We ran r2SCAN on the (11-20) surface of Sr3LaTiNb3O12 (space group R-3m) and found that its surface energy per unit area is 1.4 J/m^2.
When orthorhombic InS is calculated with PBEsol, the arithmetic mean of the Voigt and Reuss shear moduli is 20.49 GPa, the Hill-averaged Young's modulus is 50.92 GPa, the Hill-averaged Poisson ratio is 0.242, the v_L (polycrystal) is 3.379 km s⁻¹, the polycrystalline shear wave velocity is 1.970 km s⁻¹ and the Debye temperature derived from elastic moduli is 228.5 K.
We ran vdW-DF-cx on trigonal Ge2As2Se5 (space group P-3m1, trigonal) and found that its ρ is 5.74 g/cc and its decomposition energy (negative if stable) is 5 meV atom⁻¹.
We ran r2SCAN on monoclinic Zn4HgS3Te2 (010) (space group Cm, monoclinic) (6.1 Å thick film) and found that its theoretical bandgap is 2.1 eV.
When orthorhombic InCu3Ca2 (space group Fmmm, orthorhombic) is calculated with r2SCAN, the plasma frequency is 5.29 eV, the rms band velocity at the Fermi level is 6.36 ×10⁵ m/s, the bulk resistivity × electron mean free path is 12.1 ×10⁻¹⁶ Ω m², the plasma frequency along the direction where it is lowest is 4.51 eV, the Drude plasma energy (maximum over directions) is 5.69 eV and the figure of merit ρλ along the optimal transport axis is 10.7 ×10⁻¹⁶ Ω m².
We ran r²SCAN + SOC on Ag2HgGeTe3Se (space group Cm) (remark: The undoped crystal's own electrons and holes change the coefficient by 10 μV/K or more up to 10¹⁸ per cm³ at 300 K, up to 10¹⁹ at 600 K and up to 10²⁰ at 900 K, and the second set's often at heavier doping and lower temperature too. Those values, of which some even have their sign reversed, hang on the gap, and on giving electrons and holes the same relaxation time. r2SCAN usually makes a gap too narrow. HSE06 gives these bands a gap of 0.38 eV) and found that its intrinsic electrical conductivity in the most conductive direction divided by the relaxation time at 300 K is 0.21 ×10¹⁸ per Ω m s, its intrinsic electrical conductivity in the most conductive direction divided by the relaxation time at 600 K is 1.3 ×10¹⁸ per Ω m s, its intrinsic electrical conductivity in the most conductive direction divided by the relaxation time at 900 K is 3.7 ×10¹⁸ per Ω m s, its second-largest eigenvalue of the σ/τ tensor at zero doping and 300 K is 0.17 ×10¹⁸ per Ω m s, its second-largest eigenvalue of the σ/τ tensor at zero doping and 600 K is 1.1 ×10¹⁸ per Ω m s and its second-largest eigenvalue of the σ/τ tensor at zero doping and 900 K is 2.8 ×10¹⁸ per Ω m s.
When monoclinic Pt2PoSe3 (space group C2/m, monoclinic) is calculated with r²SCAN+rVV10, the DOS(E_F) (with SOC) is 0.22 per eV per atom.
We ran r2SCAN on TaFeP2 (space group Pnma) and found that its theoretical bandgap is 0.0 eV.
When tetragonal CaRbBrCl2 (space group P4mm, tetragonal) is calculated with r2SCAN, the non-SOC r2SCAN band gap is 5.44 eV.
When monoclinic C4H3FN2O2 (space group P2_1/c, monoclinic) is calculated with r²SCAN+rVV10, the EFG V_zz (F) is 28.7 ×10²¹ V/m² and the electric field gradient asymmetry η at the fluorine nucleus is 0.09.
We ran r²SCAN+rVV10 on triclinic C18H10Cl2N2O2 (space group P-1, triclinic) and found that its elastic constant C11 is 20.4 GPa, its elastic constant C12 is 13.3 GPa, its elastic constant C13 is 9.6 GPa, its elastic constant C22 is 61.9 GPa, its elastic constant C23 is 8.8 GPa and its elastic constant C33 is 42.6 GPa.
We ran r2SCAN on NbReSi (space group Ima2) and found that its interband imaginary permittivity ε″ at 3 eV is 25 and its interband imaginary permittivity ε″ at 5 eV is 12.